Y5AgTe4 [I4/m, tetragonal] by r2SCAN+rVV10 → DOS at the Fermi level (SOC included) 0.33 per eV per atom
Au13Zn3 [P4mm, tetragonal] by r2SCAN meta-GGA → DOS at the Fermi level (SOC included) 0.27 per eV per atom
La2Rh4InSn3 [P-4m2, tetragonal] by r2SCAN meta-GGA → DOS at the Fermi level (SOC included) 0.68 per eV per atom
Au2InSnBi [C2/m, monoclinic] by r2SCAN+rVV10 → DOS at the Fermi level (SOC included) 0.40 per eV per atom
Ba2Sr3Sb3 [P63/mcm, hexagonal] by r2SCAN+rVV10 → DOS at the Fermi level (SOC included) 0.12 per eV per atom
LaTa2N4 [Cmcm] by r2SCAN meta-GGA → DOS at the Fermi level (SOC included) 0.19 per eV per atom, spin-orbit-corrected cohesive energy E_coh 6.90 eV per atom
Y3IrPdAgIn3 [P-6] by r2SCAN meta-GGA → DOS at the Fermi level (SOC included) 0.51 per eV per atom
Hf5Al11 [P4mm, tetragonal] by r2SCAN meta-GGA → DOS at the Fermi level (SOC included) 0.32 per eV per atom, spin-orbit-corrected cohesive energy E_coh 4.77 eV per atom